Simulation summary

Q: What does r²SCAN give for AcAg₂BSe₄ (I222, no. 23)?
A: The mean Bader charge (Ag) is 0.25 e, the mean Bader charge (Ac) is 2.05 e, the mean Bader charge (B) is 0.84 e and the mean Bader charge (Se) is -0.85 e.

Q: What does GGA-PBEsol give for LaInCdTeSe2 (Pm)?
A: The energy of formation is -0.93 eV/atom.

Task: estimate the r2SCAN+U result for YFeO₄ (I4₁/amd, no. 141) (T = 300 K).
Answer: lattice thermal conductivity within one 100 nm grain (a) 5.0 W/(m K), lattice thermal conductivity within one 100 nm grain (b) 5.0 W/(m K) and lattice thermal conductivity within one 100 nm grain (c) 7.7 W/(m K)

Task: estimate the r²SCAN result for La₈InAl₂ (Immm, no. 71).
Answer: plasma frequency 2.32 eV, rms Fermi velocity 2.54 ×10⁵ m/s, resistivity times mean free path 24.7 ×10⁻¹⁶ Ω m², lowest plasma frequency 2.25 eV, highest plasma frequency 2.43 eV and resistivity times mean free path along best axis 22.6 ×10⁻¹⁶ Ω m²

Task: estimate the AM05 result for PbMg₂ZnTe₄ (Pmm2, no. 25).
Answer: mean electron mass 0.51 m_e

Q: What does r2SCAN+rVV10 give for SrSnOSe (Pnma)?
A: The hole density of states mass is 1.0 m_e, the effective density of valence states at 300 K is 2.6e+19 per cm³ and the distance to the next valence band is 0.26 eV.

Task: estimate the r²SCAN result for Ca₂Au₃Al (Fmmm, no. 69).
Answer: states at the Fermi level per eV per atom of its element (Ca 3d) 0.43, states at the Fermi level per eV per atom of its element (Au 5d) 0.077 and states at the Fermi level per eV per atom of its element (Al 3p) 1.14

Q: What does r2SCAN shifted to the HSE06 gap give for PbGaSbO₆ (P3̄1c, no. 163)?
A: The calculated onset above band gap is 0.09 eV, the onset of direct absorption at 10 per μm is 3.81 eV, the direct absorption at 589 nm is 4.1 per μm and the efficiency of an ideal solar cell 0.5 μm thick by direct absorption is 27.5 %.